Simulation summary

With r2SCAN+rVV10, we obtain for cubic rubidium telluride a mean on site force constant (Rb) of 24 N/m and a mean on site force constant (Te) of 39 N/m. Calculations on hexagonal YVO3 (space group P6_3cm, hexagonal) with r2SCAN+U yield a mean on site force constant (Y) of 250 N/m, a mean on site force constant (V) of 259 N/m and a mean on site force constant (O) of 175 N/m.